DFT results

1. Pb3GeO8 (R-3, rhombohedral): GGA-PBEsol unit cell volume (hexagonal axes, Z = 3) 424.3 Å³
2. Ag2Tl (Cmcm, orthorhombic): PET-OMAD-S (machine-learned potential) unit-cell volume (12 atoms) 234.4 Å³
3. PbSi4 (Imm2): r2SCAN meta-GGA cell volume V (Z = 4) 467.1 Å³
4. Rb2Ni3RhF12 (R-3m): r²SCAN+U conventional cell volume (hexagonal axes, 54 atoms) 803.5 Å³
5. MnPt15Al4 (Cmmm, orthorhombic): r2SCAN meta-GGA conventional cell volume 613.6 Å³, number of atoms in the cell 40
6. BaAl2Se2Te2 (Cccm, orthorhombic): vdW-DF3-opt1 unit cell volume (Z = 4) 884.5 Å³
7. TiGe3O8 (C222, orthorhombic): GGA-PBEsol unit cell volume 258.7 Å³, number of formula units Z 2
8. ZrWSn2S8 (C2/m): BEEF-vdW unit-cell volume (Z = 2) 584.8 Å³, volume per atom 24.37 Å³
9. ZrPtGa (P6_3/mmc, hexagonal): r2SCAN meta-GGA unit cell volume 103.0 Å³, number of formula units Z 2
10. Ba3SiS (Imma, orthorhombic): HSE06 hybrid DFT unit cell volume (Z = 4) 806.1 Å³
11. LiV4O8 (P1): HSE06 hybrid DFT unit cell volume 122.1 Å³, number of atoms in the cell 13
12. Mn3Ga2O8 (C2/m): HSEsol unit cell volume (Z = 2) 287.0 Å³
13. Rb2InBiBr6 (R3): r2SCAN meta-GGA cell volume V (hexagonal axes, Z = 3) 1206 Å³
14. YSc2In2N5 (R3m, rhombohedral): GGA-PBEsol volume of the conventional unit cell (hexagonal axes) 370.5 Å³, number of atoms in the cell 30
15. SrH2S2 (P-3m1, trigonal): rVV10 unit-cell volume (5 atoms) 108.2 Å³
16. CaYPt4Sn2 (P-6m2): r2SCAN meta-GGA cell volume V (Z = 1) 162.4 Å³